Computed values

- NaLiMgZrSe₄ in No. 10: DFT (PBEsol) unit cell volume 171.2 Å³, number of formula units Z 1
- MgCdSn₂O₆ in No. 146: DFT (PBE) unit cell volume (hexagonal axes) 377.5 Å³, number of atoms in the cell 30
- Zr3N4 in Pnma: r²SCAN+rVV10 unit-cell volume (28 atoms) 345.2 Å³, volume per atom 12.33 Å³
- NaCuZrSe3 in Pnma: r2SCAN meta-GGA volume of the unit cell (24 atoms) 540.7 Å³
- WMo₅C₆ in No. 187: optB88-vdW unit-cell volume 126.0 Å³, number of formula units Z 1
- RbNaTiO₃ in No. 63: r²SCAN+rVV10 cell volume (Z = 4) 351.6 Å³, volume per atom 14.65 Å³
- V2Ag3Zn in P4/mmm: r²SCAN+rVV10 (remark: not the ground state; doubtful) conventional cell volume 90.42 Å³, number of formula units Z 1, volume per atom 15.07 Å³
- rock-salt MgS in Fm-3m: PET-OMAD-S (machine-learned potential) cell volume (Z = 4) 138.8 Å³
- CoNiAlSi₂ in No. 11: r2SCAN meta-GGA unit cell volume (Z = 2) 122.6 Å³
- RuCu₂Co₃ in No. 156: DFT (PBE) conventional cell volume 71.22 Å³, number of formula units Z 1, volume per atom 11.87 Å³
- Li₇Zn₄GaN₆ in No. 21: r2SCAN meta-GGA conventional cell volume (Z = 2) 339.8 Å³
- 3R-AgScO₂: r2SCAN meta-GGA unit cell volume (hexagonal axes, Z = 3) 165.4 Å³
- ScGa₃N₄ in No. 187: GFN1-xTB (tight binding) (remark: doubtful: it relaxed to a cell whose proportions differ from the given one's by over 8%) volume of the unit cell 93.88 Å³, number of atoms in the cell 8
- MoZn₇ in No. 225: DFT (PBEsol) conventional cell volume 450.9 Å³, number of formula units Z 4
- Ag₂HgSiSeTe₃ in No. 8: DFT (PBEsol) unit cell volume (16 atoms) 464.1 Å³
- TiZrO₄ in No. 59: DFT (PBE) cell volume V (12 atoms) 130.3 Å³, volume per atom 10.86 Å³
- Cu₅AuIn₂ in No. 139: PET-OMAD-S (machine-learned potential) volume of the conventional unit cell (Z = 2) 230.6 Å³, volume per atom 14.41 Å³
- Na₅PbO₅ in No. 12: r2SCAN meta-GGA cell volume V (22 atoms) 305.6 Å³
- CaCd11Zn4Se16 in I-42m: r²SCAN+rVV10 unit-cell volume (64 atoms) 1736 Å³
- Ti₂In₃ in No. 83: PET-OMat-S (machine-learned potential) unit cell volume (10 atoms) 201.3 Å³
- ZrHfSiGe in No. 47: DFT (PBEsol) cell volume (4 atoms) 71.54 Å³, volume per atom 17.88 Å³
- TiTeSe in P3m1: r²SCAN+rVV10 unit cell volume 74.37 Å³, number of atoms in the cell 3
- ThSbS in No. 129: r²SCAN+SOC unit cell volume 151.4 Å³, number of formula units Z 2
- In₂₃C₄₀F₃₇ in No. 1: r²SCAN+rVV10 unit cell volume 1449 Å³, number of atoms in the cell 100